DFT results

Pm-3m ScPt3(111) on Pmmn Cu3Sn(100); r2SCAN+rVV10; work per unit area to separate the interface into two free surfaces: 3.41 J/m2; d$_{min}$ (film–substrate): 2.63 Å; work function of ScPt$_{3}$ minus that of Cu$_{3}$Sn: 0.24 eV
Mg$_{3}$Zn$_{2}$Cu (Cmmm), at the lattice parameters of Mg$_{3}$Au$_{2}$Cu; DFT-LDA; electronic DOS in a window of about ±0.2 eV centered on the Fermi energy: 0.298 states/eV per atom
Mn$_{9}$Te$_{8}$ (P1); r2SCAN+rVV10 shifted to the HSE06 gap; refractive index extrapolated to infinite wavelength: 4.43; electronic part of the relative permittivity (ε$_{el}$): 19.6; refractive index at 589 nm: 3.54; long-wavelength birefringence: 1.674; birefringence (λ = 589 nm): 0.242; direct-transition absorption onset at α = 1 × 10⁴ cm⁻¹: 0.40 eV
GeSb$_{2}$Te$_{4}$ (0001)/Cu$_{2}$CdSiS$_{4}$ (010) heterojunction; r2SCAN+rVV10 with HSE06 band edges; hole barrier from GeSb$_{2}$Te$_{4}$ into Cu$_{2}$CdSiS$_{4}$: 1.31 eV; electron barrier from Cu$_{2}$CdSiS$_{4}$ into GeSb$_{2}$Te$_{4}$: -0.823 eV